CsAu (cesium auride) (Pm-3m), (110) biaxial strain, ε = -1.2% by TASK => harmonic average of the effective mass of holes over crystal directions 0.234 m₀
Hg3Zn2CdS3Se3 (P31m) by GLLB-SC => harmonic average of the effective mass of holes over crystal directions 0.186 m₀
LiF (Fm-3m), +0.5% uniaxial strain along [001] by WC (remark: doubtful) => harmonic average of the effective mass of holes over crystal directions 2.324 m₀
GaAlP₂ (R3m), using the InAlP₂ cell parameters by DFT (PBEsol) => harmonic average of the effective mass of holes over crystal directions 0.207 m₀